Computed values

## V<sub>2</sub>WC<sub>3</sub> (space group P6<sub>3</sub>/mmc, #194)
DFT (PBEsol) results
unit cell volume (Z = 2): 112.3 Å³

## Fe2SeS (space group P4mm)
r2SCAN+rVV10 results
unit cell volume (4 atoms): 78.60 Å³
volume per atom: 19.65 Å³

## Li<sub>2</sub>Ti<sub>2</sub>VN<sub>5</sub> (space group P-3m1, #164)
DFT (r2SCAN) results
unit cell volume: 95.10 Å³
number of formula units Z: 1

## TaPd<sub>2</sub>Pt (space group P4/mmm, #123)
DFT (r2SCAN) results
unit cell volume (4 atoms): 61.62 Å³